Calculated properties

r2SCAN+SOC run on monoclinic Be2STe3Zn2 [Pm, No. 6] finished: cell volume per atom = 23 A^3/atom
r2SCAN run on tetragonal Ca6InMg [I4/mmm, No. 139] finished: cell volume per atom = 36 A^3/atom